DFT results

[hybrid DFT (HSE06)] orthorhombic CdNa2S2Se2Si (Fmm2, No. 42) (remark: without LO-TO splitting): maximum zone-center phonon frequency (no LO-TO splitting) = 498 1/cm
[r2SCAN+rVV10] orthorhombic Ag2SiO3(001) with a cubic NaF(100) overlayer: work of separation = 0.341 J m-2, shortest nearest-neighbor distance across the interface = 2.22 Å, interface dipole Δ = -0.671 eV
[DFT (r2SCAN)] W3Ru3Pt2 (Pmmm): W–Ru nearest-neighbor distance = 2.71 Å, Ru–Pt nearest-neighbor distance = 2.72 Å, W–Pt nearest-neighbor distance = 2.76 Å
[LDA (VWN)] akimotoite (MgO3Si) (R-3, No. 148) (remark: doubtful: it includes the strain energy of another functional's geometry): structural energy difference relative to the Cmcm form = -119.0 meV per atom
[r2SCAN+rVV10] monoclinic Br2ClI3K6 (C2/m, No. 12): cell volume per atom = 38.0 Å³ per atom
[DFT (r2SCAN)] CsAlF4 (P-62m): band-gap shift per unit pressure = 132 meV/GPa, calculated hydrostatic deformation potential of the gap (dE_g/dlnV) = -4.80 eV, calculated dE_g^dir/d ln V = -4.99 eV, bulk modulus = 36.2 GPa
[DFT (r2SCAN)] triclinic C20H22Ag2F12O4S4 (P-1, No. 2): non-SOC r2SCAN band gap = 2.78 eV
[hybrid DFT (HSE06)] rhombohedral ClErO (R-3m, No. 166) (remark: 4f levels left out): calculated bandgap energy = 5.93 eV
[DFT (r2SCAN)] orthorhombic NbReSi(011) surface (Ima2, No. 46), top layer Nb, then Nb and 2 Si: work function = 4.30 eV
[DFT (r2SCAN)] NaZr2(AsO4)3 (R-3c), at 300 K: intragrain lattice thermal conductivity along a for a grain size of 100 nm = 1.5 W/mK, intragrain lattice thermal conductivity along b for a grain size of 100 nm = 1.5 W/mK
[DFT (r2SCAN)] orthorhombic AuIn4La (Cmcm, No. 63): La-site Vzz = 5.79 ×10²¹ V/m², asymmetry parameter η of the La EFG tensor = 0.19, unsigned quadrupole coupling constant (QCC) of La = 28.8 MHz, highest zero-field quadrupole resonance frequency of the La nuclei = 6.16 MHz
[DFT (r2SCAN)] trigonal MoNbS6W (P3m1, No. 156), +1.5% strain applied along the [11-20] axis: calculated bandgap energy = 0.00 eV